Simulation summary

1. SrZrV2O8 [C2/m]: r2SCAN+rVV10 conventional cell volume (24 atoms) 361.7 Å³
2. NbRu2Al [Fm-3m]: DFT-LDA conventional cell volume 225.9 Å³, number of atoms in the cell 16
3. Mg3Cu5 [C222]: EAM (force field) conventional cell volume (Z = 2) 256.6 Å³
4. MgFeV2O8 [P-1]: r2SCAN+U conventional cell volume 142.2 Å³, number of atoms in the cell 12, volume per atom 11.85 Å³
5. InGaNAs [P3m1]: GGA-PBEsol conventional cell volume (Z = 1) 75.19 Å³
6. CoPSe [P2_13]: HSEsol conventional cell volume 167.0 Å³, number of formula units Z 4
7. ScGaAl2N4 [Cm]: SevenNet-l3i5+D3(BJ) (machine-learned potential) conventional cell volume 186.1 Å³, number of formula units Z 2
8. Ta5Pt [Cmmm]: GGA-PBEsol conventional cell volume 205.2 Å³, number of formula units Z 2
9. Ni3FeAl4 [P4/mmm]: HSE06 hybrid DFT conventional cell volume 93.14 Å³, number of atoms in the cell 8
10. PtNiSi4 [R-3m]: OFR2 conventional cell volume (hexagonal axes, Z = 3) 262.1 Å³
11. HfFe3Co8Ga4 [R-3m]: r2SCAN meta-GGA conventional cell volume (hexagonal axes, 48 atoms) 573.1 Å³
12. In2NAs [R3m]: GGA-PBEsol conventional cell volume (hexagonal axes, Z = 3) 254.9 Å³, volume per atom 21.24 Å³
13. NiCu2 [C2/m]: MACE-MPA-0 (machine-learned potential) conventional cell volume 138.9 Å³, number of formula units Z 4
14. Ag2CdSiSe3S [Cm]: HSE06+D3 conventional cell volume 380.5 Å³, number of atoms in the cell 16, volume per atom 23.78 Å³
15. TaNbMoAl [P4mm]: AM05 conventional cell volume 65.86 Å³, number of atoms in the cell 4
16. SnS2 [Fd-3m]: PBE+D3(BJ) conventional cell volume 1109 Å³, number of atoms in the cell 48
17. ZnBiInS4 [Imma]: GGA-PBEsol conventional cell volume 639.1 Å³, number of atoms in the cell 28, volume per atom 22.82 Å³
18. C4H6Te4 [P21/c]: r2SCAN+D3(BJ) conventional cell volume 423.6 Å³, number of formula units Z 2
19. MoCu3 [P6_3/mmc]: HSE06 hybrid DFT conventional cell volume (8 atoms) 102.5 Å³, volume per atom 12.81 Å³
20. chalcopyrite MgSiN2: r2SCAN meta-GGA conventional cell volume 168.6 Å³, number of formula units Z 4
21. Pb2ZrTiO6 [Pmm2]: DFT-LDA conventional cell volume (10 atoms) 131.7 Å³, volume per atom 13.17 Å³
22. HfTa3W4 [P4/mmm]: PET-OMat-S (machine-learned potential) conventional cell volume (8 atoms) 139.2 Å³, volume per atom 17.40 Å³
23. Sr4MgAg [P21/m]: r2SCAN meta-GGA conventional cell volume 496.0 Å³, number of atoms in the cell 12
24. GdNbO4 [I4_1/a]: GGA-PBEsol conventional cell volume (24 atoms) 300.4 Å³
25. A15 Nb3Au: MACE-MPA-0 (machine-learned potential) conventional cell volume (Z = 2) 142.4 Å³
26. Mg2Zr2PdPt3 [Imm2]: SevenNet-l3i5 (machine-learned potential) conventional cell volume 587.5 Å³, number of atoms in the cell 32
27. gamma-TiAl [P4/mmm]: revTPSS conventional cell volume (Z = 1) 31.78 Å³
28. Pt6Zn2N [Fm-3m]: HISS conventional cell volume (Z = 4) 510.9 Å³
29. HgZn3S4 [Pmn2_1]: r2SCAN meta-GGA conventional cell volume 336.0 Å³, number of atoms in the cell 16
30. ScAgGa2 [P4/mmm]: HSE06 hybrid DFT conventional cell volume 71.19 Å³, number of atoms in the cell 4
31. C40 CrSi2 [P6222]: MACE-MPA-0 (machine-learned potential) conventional cell volume (Z = 3) 107.1 Å³
32. Sr-åkermanite (Sr2MgSi2O7): r2SCAN+D3 conventional cell volume (Z = 2) 327.8 Å³